First-principles data

[r2SCAN] Sc2ZrN2 [Immm]: net spin moment = 0.00 μ_B/atom
[r2SCAN] BeF6GdRb [P21/m, No. 11]: net spin moment = 0.78 μ_B/atom
[r2SCAN+U] Cs2O6PuSr2 [C2/m, No. 12]: net spin moment = 0.18 μ_B/atom
[HSE06] BaAgSeF [P4/nmm]: net spin moment = 0.00 μ_B/atom
[HSEsol] FeLuNO [P4/mmm, No. 123]: net spin moment = 1.00 μ_B/atom
[OFR2] VMn2Ge [P4/mmm], +2.4% biaxial strain in the (100) plane, other dimensions held (remark: doubtful): net spin moment = 0.25 μ_B/atom
[r2SCAN] Ba4YIr3O12 [C2/m]: net spin moment = 0.00 μ_B/atom
[r2SCAN+rVV10] Br6INa2Pd [P1, No. 1]: net spin moment = 0.00 μ_B/atom
[r2SCAN] As4Ba2CoIr3 [C222, No. 21]: net spin moment = 0.10 μ_B/atom
[PBEsol] Eu2N2O2Si [P-3m1, No. 164]: net spin moment = 1.71 μ_B/atom
[r2SCAN] AlRh3Zn2 [Cmmm, No. 65]: net spin moment = 0.00 μ_B/atom
[r2SCAN] CuNb5Sn3 [P63/mcm, No. 193]: net spin moment = 0.00 μ_B/atom
[r2SCAN+U] Ge2O7V2 [C2/c, No. 15]: net spin moment = 0.00 μ_B/atom
[r2SCAN] Ge2MnNiSc [I-4m2, No. 119]: net spin moment = 0.00 μ_B/atom
[HSE06] Co2Hf2Ir, (100)-oriented film, ~10 Å thick, indexed on the ordered crystal's axes, outermost Co replaced by Fe: net spin moment = 0.61 μ_B/atom
[r2SCAN] AgGa3Sr2 [Pmm2, No. 25]: net spin moment = 0.00 μ_B/atom